crystal & space group & functional & magnetic moment per atom [μB per atom] \\
\hline
Co₃VY & P4/nmm & r²SCAN & 0.94 \\